Q: What does r2SCAN with spin–orbit coupling give for tetragonal Ag2ZnSiTe4 in I-4 (remark: The undoped crystal's own electrons and holes change the coefficient by 10 μV/K or more up to 10¹⁸ per cm³ at 900 K, and the second set's often at heavier doping and lower temperature too. Those values hang on the gap, and on giving electrons and holes the same relaxation time. r2SCAN usually makes a gap too narrow. HSE06 gives these bands a gap of 1.38 eV)?
A: The equilibrium electron-hole pair density of the undoped crystal at 600 K is 1.6e+15 cm^-3 and the equilibrium electron-hole pair density of the undoped crystal at 900 K is 1.1e+17 cm^-3.

Task: estimate the r2SCAN with spin–orbit coupling result for tetragonal Bi2OS2 in P4/nmm (remark: The undoped crystal's own electrons and holes change the coefficient by 10 μV/K or more up to 10¹⁸ per cm³ at 600 K and up to 10¹⁹ at 900 K, and the second set's often at heavier doping and lower temperature too. Those values, of which some even have their sign reversed, hang on the gap, and on giving electrons and holes the same relaxation time. r2SCAN usually makes a gap too narrow. HSE06 gives these bands a gap of 0.64 eV).
Answer: equilibrium electron-hole pair density of the undoped crystal at room temperature 2.2e+15 cm^-3, equilibrium electron-hole pair density of the undoped crystal at 600 K 6.2e+17 cm^-3 and equilibrium electron-hole pair density of the undoped crystal at 900 K 5e+18 cm^-3

Task: estimate the r2SCAN with spin–orbit coupling result for K2NaGaP2 in Ibam.
Answer: equilibrium electron-hole pair density of the undoped crystal at 900 K 5.2e+15 cm^-3

Task: estimate the r2SCAN with spin–orbit coupling result for monoclinic Sr2IrNbO6 in C2/m (remark: The undoped crystal's own electrons and holes change the coefficient by 10 μV/K or more up to 10¹⁸ per cm³ at 900 K, and the second set's often at heavier doping and lower temperature too. Those values hang on the gap, and on giving electrons and holes the same relaxation time. r2SCAN usually makes a gap too narrow. HSE06 gives these bands a gap of 2.55 eV).
Answer: equilibrium electron-hole pair density of the undoped crystal at 900 K 8.3e+16 cm^-3